[DFT-r2SCAN] Mn2PdAuSb2 (P-4m2): unit cell volume (Z = 1) = 125.7 Å³, volume per atom = 20.95 Å³
[DFT-r2SCAN] AuFeO2 (R-3m): cell volume (hexagonal axes) = 148.6 Å³, number of formula units Z = 3
[r2SCAN+rVV10] ScPTe (Pmm2): volume of the conventional unit cell (Z = 2) = 148.9 Å³
[SevenNet-l3i5 (machine-learned potential)] MgPd4Ag4 (I4/mmm): volume of the conventional unit cell = 299.3 Å³, number of formula units Z = 2, volume per atom = 16.63 Å³
[DFT-PBEsol] Al2AuS3I (Cm): unit-cell volume (14 atoms) = 327.8 Å³, volume per atom = 23.41 Å³
[SevenNet-0+D3(BJ) (machine-learned potential)] Hg3Ga2O6 (R-3c): cell volume (hexagonal axes) = 1157 Å³, number of atoms in the cell = 66, volume per atom = 17.53 Å³
[DFT-r2SCAN] Rb3Hg2 (Immm): unit-cell volume (10 atoms) = 487.2 Å³, volume per atom = 48.72 Å³
[r2SCAN+rVV10] D03 Fe3Ga (Fm-3m): unit cell volume = 192.3 Å³, number of atoms in the cell = 16